Calculated properties

PBEsol gives MgLa2SiO6 in R-3 a me* of 0.96 m₀. r2SCAN gives Y3PdSi3 in C2/m a NN Si–Si separation of 2.45 Å, a closest Pd–Si contact distance of 2.50 Å and a closest Y–Si contact distance of 2.95 Å. HSE12 gives Zr5TiZn4 (110) in P4/mmm (d_slab = 6.9 Å) a calculated band gap of 0.00 eV. HSE06 gives Cu3Ni4NbO12 in Cm a largest magnitude of the magnetisation integrated over one Ni-centred atomic sphere of 1.32 Bohr magnetons, a largest magnitude of the magnetisation integrated over one Cu-centred atomic sphere of 0.61 Bohr magnetons and a largest magnitude of the magnetisation integrated over one O-centred atomic sphere of 0.10 Bohr magnetons. r2SCAN+rVV10 gives Rb4Tb3NpS8 in R-3m an atomic volume of 27.5 Å3/atom. r2SCAN+rVV10 gives TiSe2(0001)/AgCl(110), coincidence cell 2 a shortest interfacial contact distance of 2.62 Å and an interfacial dipole energy of -0.693 eV. r2SCAN gives Ni7Ge4 in P-6m2 a Bader volume averaged over Ni sites of 11.1 Å^3 and a Bader volume averaged over Ge sites of 13.9 Å^3. HSE06 gives α-cristobalite GeO2 in P41212 a me* of 0.45 m₀. r2SCAN gives Ba2Pd4In3Sn in P-4m2 a hyperbolic window width of 0.00 eV and an average interband dielectric loss factor ε″ over the 800–2500 nm band of 41. r2SCAN with HSE06 band edges gives the C_O defect in CdSO4·H2O in P21/c (crystallographic site 4e at (0.11, 0.74, 0.61), synthesis conditions most favoring the defect) a defect formation energy at the valence band maximum (q = +2) of -0.15 eV, a defect formation energy at the valence band maximum (q = +1) of 1.79 eV, a defect formation energy at the valence band maximum (q = 0) of 4.54 eV, a defect formation energy at the valence band maximum (q = -1) of 8.23 eV and a defect formation energy at the valence band maximum (q = -2) of 12.72 eV. r2SCAN gives Y2Pt3PdAl2 in P3m1 a D(E) averaged from about 0.2 eV below to about 0.2 eV above EF of 0.517 states/eV per atom. r2SCAN+rVV10 gives C12H9ClN2O4 in P-1 a stiffness coefficient c24 of 1.4 GPa, a stiffness coefficient c25 of -1.2 GPa, a stiffness coefficient c26 of 0.7 GPa, a stiffness coefficient c34 of 9.0 GPa, a stiffness coefficient c35 of 4.5 GPa and a stiffness coefficient c36 of -1.0 GPa. r2SCAN predicts that MgMoO in P4/nmm has an atomic volume of 11.7 Å3/atom. r2SCAN gives Sr3MoTe5 in I4/mcm a density of 5.32 g/cm³, a formation energy with respect to competing phases of 312 meV/atom, a cohesive energy (E_coh) of 3.64 eV per atom and an electronic DOS g(EF) of 0.11 per eV per atom. r2SCAN gives Sr2PdGa3Al4 in P-4m2 a n(Pd 4d) per atom summed over filled states of 9.4, a barycentre of the filled part of the Pd 4d band referenced to the Fermi energy of -3.40 eV, a n(Ga 4s) per atom summed over filled states of 1.1, a barycentre of the filled part of the Ga 4s band referenced to the Fermi energy of -6.78 eV, a n(Ga 4p) per atom summed over filled states of 2.6 and a barycentre of the filled part of the Ga 4p band referenced to the Fermi energy of -2.90 eV. r2SCAN+rVV10 gives Y2TiSe5 in Pnma (nonmagnetic calculation) a density of 5.84 g/cm³ and a cohesive energy (E_coh) of 5.20 eV per atom. r2SCAN+rVV10 with HSE06 band edges predicts that a film of Na(100) on BaZrO3(100) (remark: this method failed a lab check: a barrier's change between two metals on one substrate) has an electron Schottky barrier of 0.153 eV and a hole Schottky barrier of 4.53 eV. r2SCAN gives Y6CuS4 in Cmcm a zz component of the Cu electric-field-gradient tensor in its principal axis system of -3.22 ×10²¹ V/m², a Cu-site field-gradient asymmetry parameter of 0.35, a magnitude of e²qQ/h at the Cu site of 17.1 MHz and a highest pure quadrupole resonance frequency of copper of 8.74 MHz. r2SCAN gives Ho3CuGeS7 in P63 a phonon cut-off frequency ν_max of 436 1/cm, a frequency of the highest longitudinal optical (LO) mode at the Γ point of 436 1/cm, a mean vibrational frequency of 204 1/cm, a Debye characteristic temperature from the first moment of the phonon spectrum of 390 K, a largest phonon band gap of 30 1/cm and a vibrational zero-point energy of 37.8 meV/atom. r2SCAN gives LiPbNp2O8 in C2/m a N(EF) including spin-orbit coupling of 0.63 per eV per atom. M05-2X predicts that MgPbZn2Se4 in I-42m (on the lattice of MgCdZn2Se4) has a calculated band gap of 3.65 eV. r2SCAN gives YScSn in I4/mmm a calculated fundamental gap including spin–orbit effects of 0.00 eV. r2SCAN+rVV10 gives Sc2IBr2 in C2/m an E(VB) − E(VB−1) of 0.14 eV. r2SCAN gives NaAl(SO4)2 in C2/m a zz component of the Na electric-field-gradient tensor in its principal axis system of -0.87 ×10²¹ V/m², a Na-site field-gradient asymmetry parameter of 0.67, a magnitude of e²qQ/h at the Na site of 2.18 MHz, a highest pure quadrupole resonance frequency of sodium of 1.17 MHz, a zz component of the Al electric-field-gradient tensor in its principal axis system of -0.77 ×10²¹ V/m² and an Al-site field-gradient asymmetry parameter of 0.76.